Q: What does DFT-r2SCAN give for La$_{2}$Ru$_{2}$Ge$_{2}$C (space group C2/m)?
A: The avg. Bader vol. (La) is 22.0 Å^3, the avg. Bader vol. (Ru) is 19.4 Å^3, the avg. Bader vol. (Ge) is 21.6 Å^3 and the avg. Bader vol. (C) is 12.5 Å^3.

Q: What does r2SCAN+rVV10 give for Y6InAs2Se3 (space group C2/m)?
A: The atomic volume is 25 Å³ per atom.

Q: What does DFT-r2SCAN give for RbKMgCl$_{4}$ (space group Pnma)?
A: The calculated smallest valence-to-conduction band separation at the same k-point is 5.81 eV.

Q: What does DFT-r2SCAN give for BaSrMg$_{2}$In$_{2}$ (space group P$\bar{3}$m1)?
A: The mean atoms-in-molecules (AIM) charge on Ba is 1.22 e, the mean atoms-in-molecules (AIM) charge on Sr is 1.25 e, the mean atoms-in-molecules (AIM) charge on Mg is 1.04 e and the mean atoms-in-molecules (AIM) charge on In is -2.27 e.

Task: estimate the DFT-HSE06 result for F$_{i}$ migration in SiC (4H, q=-1) (remark: this method missed its lab check).
Answer: E$_{m}$ in the (0 0 1) plane 2.47 eV

Q: What does HSE06 + SOC give for In0.5Al0.1875Ga0.3125P/AlAs on GaAs(001)?
A: The conduction band offset (AlAs relative to In$_{0.5}$Al$_{0.1875}$Ga$_{0.3125}$P) is -0.151 eV, the valence band offset (In$_{0.5}$Al$_{0.1875}$Ga$_{0.3125}$P relative to AlAs) is -0.038 eV, the calculated band gap E$_{g}$ of In$_{0.5}$Al$_{0.1875}$Ga$_{0.3125}$P is 2.160 eV and the calculated band gap E$_{g}$ of AlAs is 1.971 eV.

Task: estimate the DFT-r2SCAN result for FeAlW$_{2}$O$_{8}$ (space group P$\bar{1}$).
Answer: antiferromagnetic ordering temperature 284 K, magnetic transition temperature from mean-field theory (MFT) 447 K, bandwidth of the spin-wave dispersion 350 meV, maximum magnon velocity 20 km s⁻¹ and spin-wave velocity along the slowest direction 7.6 km s⁻¹

Q: What does DFT-HSE06 give for vanadium replacing Si in melt-quenched amorphous SiN$_{1.333}$ (site-averaged) (remark: this method missed its lab check in oxides; a learned potential made the glass; only 3 of 6 sites gave a value)?
A: The vertical level position in the gap measured from E$_{V}$, charge change 0 to +1 is 0.36 eV and the vertical (Franck–Condon) 0 → +1 transition level below the CBM is 3.99 eV.

Q: What does DFT-r2SCAN give for YAl$_{2}$CmO$_{6}$ (space group Imm2)?
A: The net magnetisation is 7 μB per formula unit and the spontaneous magnetization is 0.79 T.

Task: estimate the DFT-r2SCAN result for the LaGa$_{2}$(10$\bar{1}$0) surface (space group P6/mmm) (outermost layer a half layer of La, subsurface Ga).
Answer: displacement of surface lanthanum atoms away from the middle of the slab -0.13 angstrom

Task: estimate the EAM (force field) result for TiPt$_{6}$Pd (space group P4/mmm) (under 15 GPa).
Answer: wavenumber of the lowest-lying optical phonon at the Brillouin zone centre (negative if imaginary) 75.26 cm-1

Task: estimate the DFT-HSE06 result for the NH$_{4}$BePO$_{4}$(1 1 0) surface (space group Pna2$_{1}$) (outermost layer a half layer of O, subsurface 2 H, from the bulk band edges).
Answer: surface EA 0.4 eV